Simulation summary

C14H8N2O8 in Aea2 by r²SCAN+rVV10 => N 2p electron count per atom (filled states) 3.6, N 2p-band center vs. VBM (occupied states) -3.15 eV
MgCo2Mn4O12 in C2 by r²SCAN+U+rVV10 => Co 3d electron count per atom (filled states) 7.2, Co 3d-band center vs. VBM (occupied states) -2.15 eV, Mn 3d electron count per atom (filled states) 4.8, Mn 3d-band center vs. VBM (occupied states) -4.15 eV, O 2p electron count per atom (filled states) 4.9, O 2p-band center vs. VBM (occupied states) -3.34 eV
C5H3Br2N in Pnma by r²SCAN+rVV10 => C 2p electron count per atom (filled states) 2.7, C 2p-band center vs. VBM (occupied states) -4.99 eV, H 1s electron count per atom (filled states) 0.7, H 1s-band center vs. VBM (occupied states) -5.96 eV, N 2p electron count per atom (filled states) 3.5, N 2p-band center vs. VBM (occupied states) -3.66 eV
Ag1 Ir1 Y3 in Fmmm by DFT-r2SCAN => Y 4d electron count per atom (filled states) 2.1, centroid of the occupied Y 4d PDOS (EF = 0) -1.95 eV, Ir 5d electron count per atom (filled states) 8.0, centroid of the occupied Ir 5d PDOS (EF = 0) -2.94 eV, Ag 4d electron count per atom (filled states) 9.7, centroid of the occupied Ag 4d PDOS (EF = 0) -5.00 eV
Ta3CrGa2C2 in P3m1 by DFT-r2SCAN => Ga 4p electron count per atom (filled states) 2.2, centroid of the occupied Ga 4p PDOS (EF = 0) -3.46 eV, C 2p electron count per atom (filled states) 3.3, centroid of the occupied C 2p PDOS (EF = 0) -5.11 eV
Al1 Ga2 La1 in C2/m by DFT-r2SCAN => La 5d electron count per atom (filled states) 2.2, centroid of the occupied La 5d PDOS (EF = 0) -2.33 eV, La 4f electron count per atom (filled states) 0.1, centroid of the occupied La 4f PDOS (EF = 0) -1.73 eV, Ga 4s electron count per atom (filled states) 1.0, centroid of the occupied Ga 4s PDOS (EF = 0) -6.93 eV
As1 Ir2 Si1 Sr1 in I4mm by DFT-r2SCAN => As 4p electron count per atom (filled states) 3.7, centroid of the occupied As 4p PDOS (EF = 0) -4.98 eV
Au2 Zn6 Zr1 in C2/m by DFT-r2SCAN => Zr 4d electron count per atom (filled states) 3.7, centroid of the occupied Zr 4d PDOS (EF = 0) -2.43 eV, Au 5d electron count per atom (filled states) 9.7, centroid of the occupied Au 5d PDOS (EF = 0) -5.32 eV, Zn 3d electron count per atom (filled states) 10, centroid of the occupied Zn 3d PDOS (EF = 0) -7.88 eV